CrLaMnO8Sr3 (Amm2, No. 38) by hybrid DFT (HSE06) => ion-clamped dielectric constant 4.56, refractive index 2.13, Δn 0.016, reflectivity below the band gap 0.131, electronic part of the polarisability (α_el) 23.7 Å³ per formula unit
Ag4Se4Zr (I-42m, No. 121) by r²SCAN+rVV10 => m_e* (DOS) 0.34 m_0, effective DOS N_c (T = 300 K) 5e+18 per cm³, splitting between the lowest and second-lowest conduction bands 1.21 eV, effective hole mass 1.6 m_0, m_dh* 4.1 m_0, N_V (300 K) 2.1e+20 per cm³
BrNbS (F-43m, No. 216) by DFT (r2SCAN) => size of the S NMR quadrupolar coupling C_Q 2.88 MHz, highest S NQR frequency 1.44 MHz, electric field gradient V_zz at Br -12.1 ×10²¹ V/m², asymmetry parameter η of the Br EFG tensor 0.05, size of the Br NMR quadrupolar coupling C_Q 90.3 MHz, highest Br NQR frequency 45.2 MHz
Al4Ba7Sb9 (Pmmn, No. 59) by r²SCAN+rVV10 => C11 71.3 GPa, C12 29.2 GPa, C13 25.2 GPa, C22 49.3 GPa, C23 13.4 GPa, C33 70.7 GPa